DFT results

| compound | symmetry | case | theory | total magnetic moment per atom [μB per atom] | experiment |
|---|---|---|---|---|---|
| Ba₅Bi₃O₁₁ | Amm2, orthorhombic | - | r²SCAN | 0.00 | - |
| NiCr₂ZrO₆ | P1̄, triclinic | - | r2SCAN+U | 0.00 | - |
| BaSrMnZn₂As₂O₂ | I4mm, tetragonal | under biaxial strain of +0.5% in the (001) plane | BEEF-vdW | 0.54 | - |
| ScWF6 | R-3 | - | r2SCAN+U | 0.00 | - |
| Ce₆Ga₂ON | Fm3̄m, cubic | - | GGA-PBEsol | 0.33 | - |
| LaFeNi | Imma, orthorhombic | - | r²SCAN | 0.00 | - |
| LiCaH₃ | R3̄c, rhombohedral | - | r²SCAN | 0.00 | - |
| CrRh₉Ir₂ | P4/mmm, tetragonal | - | r²SCAN | 0.11 | - |
| MoPO₄ | Imma, orthorhombic | - | r2SCAN+U | 0.00 | - |
| SrSe₃ | Pc, monoclinic | - | r2SCAN+rVV10 | 0.00 | - |
| D03 triiron silicide | - | - | DFT-LDA | 1.24 | saturation moment per atom = 1.21 μB (D0_3 (AlFe3 type), 6.5 K) |
| CrFePd4 | P4/mmm | - | r²SCAN | 0.00 | - |